DFT results

| formula | space group | functional | remark | K/μ | speed of longitudinal sound waves [km/s] | transverse elastic wave velocity vt [km/s] | average sound velocity [km/s] | characteristic Debye temperature Θ [K] | minimum phonon thermal conductivity [W/m·K] |
|---|---|---|---|---|---|---|---|---|---|
| LiCo5S8 | F-43m, #216 | r²SCAN | metallic, and in good metals electrons carry most of the heat | 2.43 | 5.92 | 3.05 | 3.42 | 410 | 1.1 |
| SrNbRuAs2 | I-4m2, #119 | r²SCAN | metallic, and in good metals electrons carry most of the heat | 4.34 | 4.10 | 1.72 | 1.95 | 209 | 0.55 |
| Y2Al2Ge | Cmcm, #63 | r²SCAN | metallic, and in good metals electrons carry most of the heat | 1.40 | 5.89 | 3.56 | 3.93 | 415 | 0.91 |
| MgMoSn4 | I4/mcm, #140 | r²SCAN | metallic, and in good metals electrons carry most of the heat | 1.86 | 4.17 | 2.34 | 2.60 | 273 | 0.61 |
| SrY3Fe4O12 | Pm, #6 | r²SCAN+U | metallic, and in good metals electrons carry most of the heat | 2.19 | 7.22 | 3.84 | 4.30 | 569 | 1.6 |
| KAg3Se2 | C2/m, #12 | r²SCAN | - | 2.91 | 2.84 | 1.38 | 1.55 | 160 | 0.37 |
| Pd2TaAl | P4/mmm, #123 | r²SCAN | metallic, and in good metals electrons carry most of the heat | 2.55 | 5.11 | 2.59 | 2.90 | 350 | 0.94 |
| Mn3GeC | Cmcm, #63 | r²SCAN | metallic, and in good metals electrons carry most of the heat | 1.53 | 5.84 | 3.45 | 3.82 | 500 | 1.4 |